Simulation summary

As2S2Se in R-3m / PET-OMat-S+D3(BJ) (machine-learned potential) / cell volume (hexagonal axes, Z = 3): 315.4 Å³
Sn6SSe2Te3 in No. 12 / LDA / cell volume (24 atoms): 660.8 Å³ / volume per atom: 27.53 Å³
Zr2CoGe in No. 11 / r2SCAN / cell volume: 142.2 Å³ / number of atoms in the cell: 8 / volume per atom: 17.77 Å³
Pb4CdSe5 in No. 139 / AM05 / cell volume (20 atoms): 552.2 Å³
Mg4PbP2As2 in No. 123 / r2SCAN / cell volume: 221.2 Å³ / number of atoms in the cell: 9 / volume per atom: 24.58 Å³
UOS in No. 129 / PBEsol / cell volume: 92.62 Å³ / number of formula units Z: 2
bct Sn in No. 139 / r2SCAN / cell volume: 53.82 Å³ / number of atoms in the cell: 2
SnBi3 in No. 25 / HSE06 / cell volume (4 atoms): 129.3 Å³
CaCo2P2 in No. 139 / MACE-MPA-0 (machine-learned potential) / cell volume: 140.2 Å³ / number of atoms in the cell: 10
TiSiN2O in No. 4 / PBE / cell volume (Z = 2): 143.9 Å³
Cu2SiSe3 in No. 9 / HSE06 / cell volume: 505.1 Å³ / number of formula units Z: 4
Ba2ZnIn in No. 225 / r2SCAN / cell volume (16 atoms): 587.7 Å³
Ca2IrGaN in No. 123 / HSE12+SOC / cell volume: 95.10 Å³ / number of atoms in the cell: 5
Na2ScBiSe2S2 in P2/m / PBEsol / cell volume: 184.9 Å³ / number of atoms in the cell: 8 / volume per atom: 23.11 Å³
TaWTe8 in P422 / SevenNet-0 (machine-learned potential) (remark: doubtful: it relaxed to a cell whose proportions differ from the given one's by over 8%) / cell volume (10 atoms): 301.7 Å³ / volume per atom: 30.17 Å³
Ga2SeS in No. 160 / PBE / cell volume (hexagonal axes): 324.0 Å³ / number of formula units Z: 3 / volume per atom: 27.00 Å³
CsNa2MgP in P4/nmm / r2SCAN+rVV10 / cell volume: 347.4 Å³ / number of atoms in the cell: 10
HfTi3WC5 in No. 160 / OFR2 / cell volume (hexagonal axes): 317.2 Å³ / number of formula units Z: 3 / volume per atom: 10.57 Å³
W3Au in No. 225 / TPSS / cell volume (Z = 4): 262.1 Å³
GaOCl in No. 63 / r2SCAN+rVV10 / cell volume: 201.0 Å³ / number of formula units Z: 4
Rb4Sn3GeSb2Bi2 in Cm / r2SCAN / cell volume: 934.4 Å³ / number of atoms in the cell: 24
NaN3 in No. 12 / PBEsol / cell volume (Z = 2): 116.1 Å³
MgZnO2 in No. 8 / PBEsol / cell volume: 189.6 Å³ / number of formula units Z: 4 / volume per atom: 11.85 Å³
Sc4ZrN5 in No. 87 / PBEsol / cell volume: 224.9 Å³ / number of atoms in the cell: 20 / volume per atom: 11.24 Å³
Zr3NbAl12 in P4mm / r2SCAN / cell volume: 269.4 Å³ / number of atoms in the cell: 16 / volume per atom: 16.84 Å³
InAgO in Cmme / PBE / cell volume (12 atoms): 247.8 Å³ / volume per atom: 20.65 Å³
HfTiMnIn in No. 99 / r2SCAN / cell volume (4 atoms): 72.52 Å³
NaIrPtP2 in No. 152 / PBE / cell volume: 280.8 Å³ / number of formula units Z: 3 / volume per atom: 18.72 Å³
NiSiP in No. 216 / r2SCAN / cell volume (12 atoms): 163.7 Å³
Ni2IrO5 in No. 7 / r2SCAN+U / cell volume (32 atoms): 322.6 Å³
MgSnP2 in No. 122 / r2SCANh / cell volume (16 atoms): 397.8 Å³
CsTmZnTe3 in Cmcm / vdW-DF-cx / cell volume: 823.7 Å³ / number of formula units Z: 4